First-principles data

Calculations on holes in Ag5(PO4)F2 (Amm2) with HSE06 + spin-orbit coupling yield a 900 K Seebeck coefficient when doped to 1e+18 carriers per cubic centimeter of 760 μV K⁻¹, a 900 K Seebeck coefficient when doped to 1e+19 carriers per cubic centimeter of 563 μV K⁻¹, a 900 K Seebeck coefficient when doped to 1e+20 carriers per cubic centimeter of 365 μV K⁻¹ and a 900 K Seebeck coefficient when doped to 1e+21 carriers per cubic centimeter of 166 μV K⁻¹.
With MS2, we obtain for AuInSn2 (P4/mmm) (remark: doubtful) a N(E) within ~0.2 eV of EF of 0.447 states/eV per atom and an average vF of 8.362 10⁵ m/s.
With HSE06, we obtain for Zr4MnCu (P4/mmm) (remark: doubtful: it includes the strain energy of another functional's geometry) a formation energy per atom of 0.20 eV per atom.
Calculations on (H3O)Al(H5O2)F5·2H2O (Pc) with r2SCAN+rVV10 yield a mean Bader basin volume V_Bader of Al of 3.0 Å³, a mean Bader basin volume V_Bader of O of 17.8 Å³, a mean Bader basin volume V_Bader of H of 1.4 Å³ and a mean Bader basin volume V_Bader of F of 14.4 Å³.
With HSE06, we obtain for a Ni-for-Pd substitution in CaYRhPd (F-43m) (site fraction 1/8) (remark: doubtful: it includes the strain energy of another functional's geometry) a substitutional energy of 1.50 eV.
With r2SCAN+rVV10 shifted to the HSE06 gap, we obtain for Ba2NiZrS5 (Cmc21) a n (E ∥ a, λ = 589 nm) of 3.17, a RI at 589 nm (along b) of 2.82 and a refractive index along the c axis at 589 nm of 2.66.
Calculations on a vacant C site in C15H10CdO6 (P2/c) (4g site at fractional coordinates 0.24, 0.37, 0.13, in equilibrium with the competing phases the host would decompose into) with r2SCAN+rVV10 with HSE06 band edges yield a ΔEf(q = +1) with the Fermi energy at the VBM of 0.69 eV and a ΔEf(q = 0) with the Fermi energy at the VBM of 0.71 eV.
Calculations on CaPd(CO3)2 (R-3) with r2SCAN yield a vib. free energy (50 K) of 101 meV per atom, a vib. free energy (100 K) of 99 meV per atom, a vib. free energy (200 K) of 91 meV per atom, a vib. free energy (298 K) of 76 meV per atom, a vib. free energy (600 K) of 0.0 meV per atom and a vib. free energy (1000 K) of -151 meV per atom.
Calculations on a CH3N5OZn(100) slab (Pbcm) (top layer H, then O) with r2SCAN+rVV10 yield a cleavage energy Ecl of 32.5 meV/Å² and an isotropic surface stress f (tensile positive) of 0.3 N/m.
Calculations on YFeO3 (R3m) with r2SCAN yield a calculated density of 5.09 g/cc, an energy relative to competing phases of 72 meV per atom and an energy of cohesion of 6.20 eV per atom. Experiment gives YFeO3 (perovskite, Pnma) a density of 5.667 g/cm³ (from unit-cell volume).
Calculations on K2SnS4 (C2/m) with r2SCAN+rVV10 yield an energy separation ΔE to the next valence band of 0.32 eV.
Calculations on breathing pyrochlore LiInCr4O8 with r2SCAN+U yield an E_above_hull of 0.0 meV per atom and a calculated density of 5.07 g/cc.